Simulation summary

According to DFT-HSE06, Fe4Te3Se (P1) has a calculated energy band gap of 1.5 eV.

At the DFT-HSE06 level, tetragonal TiTa2Nb3 (P4/mmm) (-3% [110] uniaxial strain) shows a calculated energy band gap of 0.0 eV.

According to GW (G₀W₀@r2SCAN), tetragonal Be24C9N4 (I4/m) (start: r²SCAN) has a calculated energy band gap of 2.9 eV.

According to DFT-HSE06, monoclinic TaNb2Ru6Pt3 (C2/m) has a calculated energy band gap of 0.0 eV.

According to GW (G₀W₀@r2SCAN), monoclinic La2HfTiO4N2 (Pc) (start: r²SCAN) has a calculated energy band gap of 3.6 eV.

At the DFT-HSE06 level, tetragonal BaMoFeP2 (I-4m2) shows a calculated energy band gap of 0.0 eV.

According to DFT-HSE06, orthorhombic RaLaCuS3 (Cmcm) has a calculated energy band gap of 2.3 eV.

At the DFT-HSE06 level, orthorhombic Ta4ZrNbW2Co4 (Amm2) ((001) in-plane biaxial strain of +1.5%, no out-of-plane cell relaxation) shows a calculated energy band gap of 0.0 eV.

At the DFT-r2SCAN level, rhombohedral Ni3ZnO7 (R-3) (-1% biaxial strain parallel to (0001)) shows a calculated energy band gap of 1.2 eV.

At the r2SCAN+U+rVV10 level, monoclinic LiMnBr3 (P2_1/m) shows a calculated energy band gap of 4.0 eV.

At the DFT-HSE06 level, Rb3Hg2MnCl9 (P-3m1) shows a calculated energy band gap of 1.1 eV.

At the DFT (LDA) level, orthorhombic Mo2PtAg (Pmm2) shows a calculated energy band gap of 0.0 eV.

At the DFT-r2SCAN level, monoclinic Ti2TaC2 (C2/c) shows a calculated energy band gap of 0.0 eV.

According to DFT-HSE06, monoclinic NaSn2VBr8 (P2/m) has a calculated energy band gap of 1.6 eV.

According to HSEsol, orthorhombic BaCaGa4O8 (Imm2) has a calculated energy band gap of 4.9 eV.

At the HSEsol level, a sheet of NbMoS4 shows a calculated energy band gap of 0.0 eV.